## orthorhombic SnZrSe4 (space group #44)
r2SCAN results
na: 3.205
refractive index for light polarized along the b axis: 3.399
index of refraction for c-polarized light: 2.717

## orthorhombic InLa3S6 (space group #36)
r2SCAN results
na: 2.399
refractive index for light polarized along the b axis: 2.381
index of refraction for c-polarized light: 2.460

## hexagonal La3TeO9B (space group #173)
r2SCAN results
n (E ⊥ c): 1.952
index of refraction for c-polarized light: 1.941

## beta-berlinite (AlPO4)
r2SCAN results
n (E ⊥ c): 1.479
index of refraction for c-polarized light: 1.486
measured: AlPO4 (berlinite, P3121): refractive index = 1.5161 (single crystal, at 1000 nm, in the basal plane); AlPO4 (phase not stated): refractive index = 1.5465 (single crystal, at 400 nm, along c, 298 K)